First-principles data

CuMnSnSe₄ in No. 74 by r²SCAN -> Cu 3d PDOS at EF (states/eV/Cu atom) 0.20, Mn 3d PDOS at EF (states/eV/Mn atom) 0.38, Sn 5s PDOS at EF (states/eV/Sn atom) 0.069, Sn 5p PDOS at EF (states/eV/Sn atom) 0.026, Se 4p PDOS at EF (states/eV/Se atom) 0.31
IrAl₅ in No. 47 by GGA-PBEsol (remark: without LO-TO splitting) -> highest-frequency Γ mode without LO–TO splitting 401 cm^-1
In2Ti5N3 in R-3m by r²SCAN -> Ti–N nearest-neighbor distance 2.06 Å, In–Ti nearest-neighbor distance 2.98 Å
amorphous Pd80Si20 by r²SCAN (remark: a learned potential made the glass) -> ρ (Kubo-Greenwood, 300 K) 94.9 micro-ohm cm